First-principles data

Crystal, Space group, Functional, Result
orthorhombic Mg3YLa, Imma, DFT-r2SCAN, average atomic basin volume of lanthanum from Bader analysis 34.5 Å³; average atomic basin volume of yttrium from Bader analysis 24.6 Å³; average atomic basin volume of magnesium from Bader analysis 27.2 Å³
Ra2BeSb2, Ibam, r2SCAN+rVV10, average atomic basin volume of radium from Bader analysis 35.4 Å³; average atomic basin volume of beryllium from Bader analysis 4.9 Å³; average atomic basin volume of antimony from Bader analysis 52.4 Å³
monoclinic C8H6N3NaO2, C2/c, r2SCAN+rVV10, average atomic basin volume of sodium from Bader analysis 8.9 Å³; average atomic basin volume of carbon from Bader analysis 9.4 Å³; average atomic basin volume of oxygen from Bader analysis 17.5 Å³; average atomic basin volume of nitrogen from Bader analysis 12.9 Å³; average atomic basin volume of hydrogen from Bader analysis 6.2 Å³
triclinic C16H16Ag2F6N2O6S4, P-1, r2SCAN+rVV10, average atomic basin volume of silver from Bader analysis 19.8 Å³; average atomic basin volume of carbon from Bader analysis 9.2 Å³; average atomic basin volume of oxygen from Bader analysis 17.1 Å³; average atomic basin volume of nitrogen from Bader analysis 13.3 Å³; average atomic basin volume of hydrogen from Bader analysis 6.1 Å³; average atomic basin volume of sulfur from Bader analysis 12.4 Å³